First-principles data

1. ordered CuGaTe₁.₅Se₀.₅ in C2, T/K = 300: r2SCAN+rVV10 lattice thermal conductivity (kL) 10 W/(m·K), isotopically pure lattice thermal conductivity 10 W/(m·K), lattice thermal conductivity of a polycrystal with 100 nm grains 4.4 W/(m·K), phonon thermal diffusivity 6.4 mm²/s, heat capacity at constant volume (Cv) 1.56 MJ/(m³ K), heat-capacity-weighted mean anharmonic linewidth relative to frequency (%) 1.3